Calculated properties

ordered HfS₀.₈Se₁.₂ (C2/m, #12) by rev-vdW-DF2 => unit cell volume (30 atoms) 712.5 Å³, volume per atom 23.75 Å³
InGa3Se4 (P21/m) by PET-OMAD-S+D3(BJ) (machine-learned potential) => unit cell volume (16 atoms) 384.5 Å³
Y₂MgFe (P4/mmm, #123) by r2SCAN => unit cell volume 98.44 Å³, number of atoms in the cell 4, volume per atom 24.61 Å³
BaHfAs2 (R-3m) by PBEsol => unit cell volume (hexagonal axes, Z = 3) 306.6 Å³
CaLaAuCd (F4̄3m, #216) by r2SCAN => unit cell volume (16 atoms) 430.1 Å³
BaAgCuCl5 (C2/c) by r2SCAN+rVV10 => unit cell volume (32 atoms) 826.6 Å³
Ga₂Al₂SbPAs₂ (Aem2, #39) by MACE-MPA-0 (machine-learned potential) => unit cell volume 772.0 Å³, number of formula units Z 4
Nb₃W₂V (P4/mmm, #123) by HSE06 => unit cell volume (Z = 1) 97.85 Å³, volume per atom 16.31 Å³
cerussite (lead carbonate) (Pnma, #62) by PBEsol => unit cell volume 265.3 Å³, number of formula units Z 4, volume per atom 13.26 Å³
AgCu4 (I4/mmm) by EAM (force field) => unit cell volume 129.5 Å³, number of atoms in the cell 10
ScBN₂ (P6̄m2, #187) by LDA => unit cell volume 41.61 Å³, number of formula units Z 1
Zn₄Se₃Te (Cm, #8) by MACE-MPA-0+D3(BJ) (machine-learned potential) => unit cell volume 385.9 Å³, number of formula units Z 2, volume per atom 24.12 Å³
Fe₃CoNi (Fmm2, #42) by PBEsol => unit cell volume (20 atoms) 218.1 Å³, volume per atom 10.90 Å³
TiMnS4 (P21/c) by PBEsol => unit cell volume 186.8 Å³, number of atoms in the cell 12, volume per atom 15.56 Å³
TiN (Pm-3m) by PBEsol => unit cell volume 68.28 Å³, number of atoms in the cell 6, volume per atom 11.38 Å³
B2 nickel monosilicide by PBEsol => unit cell volume 22.10 Å³, number of atoms in the cell 2